First-principles data

Experimentally, MoTe2 (phase not stated) has a band gap of 1.0 eV (layer-type structure). When gamma-MoTe2 is calculated with HSE, the computed band gap with SOC is 0.00 eV.
When PtIr2Sc3 (space group P4/mmm, No. 123) is calculated with r²SCAN, the number of electrons in occupied 3d states per Sc atom is 1.8, the Sc 3d-band center vs. EF (occupied states) is -3.13 eV, the number of electrons in occupied 5d states per Ir atom is 8.1, the Ir 5d-band center vs. EF (occupied states) is -3.15 eV, the number of electrons in occupied 5d states per Pt atom is 9.0 and the Pt 5d-band center vs. EF (occupied states) is -3.89 eV.
We ran r2SCAN+rVV10 on SrLaAsTe (space group R3m) and found that its 298 K rms displacement ⟨u_c²⟩^(1/2) of tellurium atoms is 0.092 Å and its rms vibrational amplitude of tellurium in a direction perpendicular to c at 298 K is 0.097 Å.
When ZnSrAsI (space group R-3m, No. 166) is calculated with rVV10, the mean atomic volume is 30 Å^3/atom.